Computed values

Task: estimate the r2SCAN+rVV10 result for Ca1 In2 Te4 (space group I-42m).
Answer: ρ 4.78 g/cm³, decomposition energy (negative if stable) 115 meV per atom and atomisation energy per atom 3.23 eV per atom

Q: What does PET-OMAD-S (machine-learned potential) give for Al3 Ir1 (space group Pmm2)?
A: The E_f is -0.45 eV per atom.

Q: What does RPBE give for Mo1 N1 Ti1 (space group P3m1) (remark: doubtful: it includes the strain energy of another functional's geometry)?
A: The E_f is -0.86 eV per atom.

Q: What does DFT-r2SCAN give for Na1 Rh4 S8 (space group R3m)?
A: The E_f is -0.54 eV per atom.